Computed values

[r2SCAN+rVV10] C2H6ClCuN7 (space group #14), pair of Cl_N and N_Cl antisite defects, charge: 0: swap energy ΔE_swap for two nearby atoms = 0.69 eV
[r2SCAN+rVV10 with HSE06 band edges] rhombohedral CaCN2(01-12)/cubic GaN(110): valence band offset of CaCN2 with respect to GaN = -0.59 eV, conduction band offset of CaCN2 with respect to GaN = 1.26 eV